Na3NbO9Ta2 (Cmmm, #65); SevenNet-l3i5 (machine-learned potential); lowest optical phonon at the zone centre (negative if imaginary): -126.7 cm⁻¹
C10H6N4O4 (Fmmm), at 0.5 GPa; PET-MAD-S 1.6+D3(BJ) (machine-learned potential); lowest optical phonon at the zone centre (negative if imaginary): 91.83 cm⁻¹
AgBiF4 (I4_1/amd, #141); PET-MAD-S 1.6 (machine-learned potential); lowest optical phonon at the zone centre (negative if imaginary): 70.77 cm⁻¹
MgAg2SnSe4 (P-42m), +1.5% uniaxial strain along [001]; PET-MAD-S 1.6 (machine-learned potential); lowest optical phonon at the zone centre (negative if imaginary): 37.12 cm⁻¹